W₃Al (Fm3̄m, No. 225) | PBEsol | cell volume V 245.3 Å³ | number of atoms in the cell 16 | volume per atom 15.33 Å³
Al₄Ni₃Ru (P4/mmm, No. 123) | mBEEF | unit cell volume 95.89 Å³ | number of formula units Z 1
C₁₆H₁₃BBrNO₂ (P2₁, No. 4) | r2SCAN+rVV10 | unit cell volume (Z = 2) 676.6 Å³
InNbHf₂ (Cmmm, No. 65) | MS0 | unit cell volume 163.4 Å³ | number of formula units Z 2
Ir₃Mo (I4/mmm, No. 139) | r2SCAN | cell volume 116.2 Å³ | number of atoms in the cell 8
Fe₂Cs₃Cl₈ (C2/m, No. 12) | r2SCAN+U+rVV10 | unit cell volume 833.3 Å³ | number of atoms in the cell 26
Pd₅La (F4̄3m, No. 216) | vdW-DF-cx | unit cell volume 421.4 Å³ | number of atoms in the cell 24 | volume per atom 17.56 Å³
perovskite VNaF₃ | PBE | cell volume (20 atoms) 253.0 Å³
SrTiO3 (R3m) | PBE+U | unit-cell volume (hexagonal axes, 15 atoms) 185.9 Å³
CsCl-type LaIn | LDA | unit cell volume 57.18 Å³ | number of formula units Z 1
In₂NSb (P4̄m2, No. 115) | LDA | unit cell volume 90.99 Å³ | number of atoms in the cell 4
LaYMg6 (P4/mmm) | r2SCAN | volume of the conventional unit cell (8 atoms) 203.5 Å³
Sm8NiZn3 (P63mc) | PBE | unit cell volume (24 atoms) 640.8 Å³
Sc₃NiO₆ (P1, No. 1) | r2SCAN+U | cell volume 225.8 Å³ | number of atoms in the cell 20 | volume per atom 11.29 Å³
TeSe₅ (C2, No. 5) | r2SCAN+rVV10 | cell volume V 334.9 Å³ | number of atoms in the cell 12 | volume per atom 27.91 Å³
Sn₂CoMn (Fm3̄m, No. 225) | MACE-MPA-0 (machine-learned potential) (remark: not the ground state) | unit-cell volume 282.4 Å³ | number of atoms in the cell 16 | volume per atom 17.65 Å³
AlPbZnZr (Pmmm, No. 47) | MS-B86bl | cell volume 78.29 Å³ | number of atoms in the cell 4
Mn₂NaKP₂ (P4/nmm, No. 129) | r2SCAN | unit cell volume (12 atoms) 249.4 Å³
LaGaGe2O7 (P21/c) | r2SCAN | unit cell volume (44 atoms) 562.8 Å³
Mg3Hf2ZrNi6 (Immm) | PBEsol | volume of the unit cell 349.1 Å³ | number of atoms in the cell 24
Sr2TeSeV4O16 (C2/m) | PET-OMat-S (machine-learned potential) | unit cell volume 765.5 Å³ | number of atoms in the cell 48
Eu2ZnGe2OS6 (P-421m) | revPBE | unit cell volume 571.4 Å³ | number of formula units Z 2
W (wolfram) (Cccm, No. 66) | PBEsol | unit-cell volume (12 atoms) 193.0 Å³
Li2TaAl5 (P4/mmm) | r2SCAN | volume of the conventional unit cell (8 atoms) 128.1 Å³